Computed values

[r²SCAN] BaCa2IrO5 (Immm): electronic density of states N(EF) with SO coupling = 0.26 per eV per atom
[BLYP] Hf3InTi2 (Cmmm) (remark: doubtful: it includes the strain energy of another functional's geometry): ΔHf = -0.01 eV/atom
[r²SCAN] Si2W (P6422), keeping the MnSi2 lattice: lowest ω_opt(Γ) (< 0 if imaginary) = 173.8 cm⁻¹
[r2SCAN+rVV10] C3H3NO2S2 (P21/c): number of electrons in occupied 2p states per C atom = 2.7, occupied C 2p band center relative to the valence band maximum = -5.18 eV, number of electrons in occupied 1s states per H atom = 0.6, occupied H 1s band center relative to the valence band maximum = -6.36 eV, number of electrons in occupied 2p states per O atom = 4.4, occupied O 2p band center relative to the valence band maximum = -3.41 eV
[rev-vdW-DF2] CdPb3Se4 (Amm2), pressurized to 2 GPa (remark: doubtful): extinction coefficient at 589 nm = 2.367
[r2SCAN+rVV10] Cd3Se2Te (Fdd2): shortest Cd–Se distance = 2.64 angstrom, shortest Cd–Te distance = 2.80 angstrom
[r²SCAN] IrO9Sc2Sr3 (P-3m1): avg. Bader charge (Sr) = 1.64 e, avg. Bader charge (Sc) = 2.06 e, avg. Bader charge (Ir) = 2.31 e, avg. Bader charge (O) = -1.26 e
[r2SCAN+rVV10] I6Pb5S2 (C2/m): shear modulus G = 11.4 GPa, Young modulus = 29.1 GPa, Poisson coefficient = 0.28, density = 6.65 g/cm3, bulk modulus = 21.5 GPa, Ranganathan–Ostoja-Starzewski anisotropy index = 0.36 [experiment: density = 6.79 g/cm³ (X-ray density)]
[r²SCAN] CInMnSc2 (P4/mmm): second-order elastic constant C11 = 232 GPa, second-order elastic constant C12 = 26.9 GPa, second-order elastic constant C13 = 55.1 GPa, second-order elastic constant C33 = 194 GPa, second-order elastic constant C44 = 88.7 GPa, second-order elastic constant C66 = 58.2 GPa
[r²SCAN] Ag3Ca3Zn2 (Cmcm): real relative permittivity (n² − k²) at 633 nm = -13, dielectric loss factor ε″ at 633 nm wavelength = 12
[r²SCAN] Cs9InO4 (I4/mcm), In(3d) photoemission peak, reference: indium, in space group 139: core-level binding energy referenced to the Fermi level = 444.15 eV, chemical shift of the core level = 0.25 eV, ΔBE (initial-state contribution) = -0.86 eV, screening contribution to ΔEB = 1.11 eV
[GGA-PBEsol] Ti2CoSb (P21/m): ΔHf = -0.44 eV/atom